Ga8YCa2 in Immm
functional: r2SCAN meta-GGA
mean Bader basin volume (Ca): 14.6 Å³
mean Bader basin volume (Y): 17.5 Å³
mean Bader basin volume (Ga): 22.6 Å³

tetradymite-type Sb2Te2Se in R-3m
functional: r2SCAN+rVV10
electron density of states mass: 0.10 m_e
effective density of conduction states at 300 K: 8.4e+17 per cm³
distance to the next conduction band: 0.36 eV
hole mass: 0.13 m_e
hole density of states mass: 0.11 m_e
effective density of valence states at 300 K: 9.7e+17 per cm³

Ba2LaAsO6 in C2/m
functional: DFT (PBEsol)
bulk modulus: 139 GPa

Pu2MnRb2Se6 in C2/m
functional: r2SCAN+rVV10
energy above hull: 65 meV/atom
cohesive energy: 4.07 eV/atom
density: 5.71 g/cm³